First-principles data

According to rVV10, HgSbP [P3m1] has a volume of the conventional unit cell (3 atoms) of 87.55 Å³ and a volume per atom of 29.18 Å³.
According to GGA-PBE, ZrTiO4 (zirconium titanate) [I4_1/amd] has a volume of the conventional unit cell (24 atoms) of 301.5 Å³.
According to AM05, ZrSeH2 [R3m] has a volume of the conventional unit cell (hexagonal axes) of 143.3 Å³ and a number of formula units Z of 3.
At the r²SCAN level, Ca5AuGa2 intermetallic [I4/mcm] shows a volume of the conventional unit cell (Z = 4) of 912.3 Å³.
According to r²SCAN, Sc2Ge2O7 [P41212] has a volume of the conventional unit cell of 508.2 Å³ and a number of atoms in the cell of 44.
According to HSE06+D3, Al2SeSBr2 [P-1] has a volume of the conventional unit cell of 345.8 Å³ and a number of formula units Z of 2.
At the r²SCAN level, Fe4Ni5Zn intermetallic [Pmmm] shows a volume of the conventional unit cell (10 atoms) of 112.8 Å³.
At the DFT-LDA level, Zn2SSe [R3m] shows a volume of the conventional unit cell (hexagonal axes) of 246.2 Å³ and a number of formula units Z of 3.
At the PET-OMAD-S (machine-learned potential) level, InAs (indium arsenide) [P4_2/mnm] shows a volume of the conventional unit cell of 239.1 Å³, a number of atoms in the cell of 8 and a volume per atom of 29.89 Å³.
According to HSE, Y2HfN3 (yttrium hafnium nitride) [P-3m1] has a volume of the conventional unit cell of 79.94 Å³ and a number of formula units Z of 1.
According to r²SCAN, Ni8CuAu3 intermetallic [P-6m2] has a volume of the conventional unit cell (Z = 1) of 153.1 Å³.
At the r²SCAN level, RaPH [P4/nmm] shows a volume of the conventional unit cell of 143.0 Å³ and a number of atoms in the cell of 6.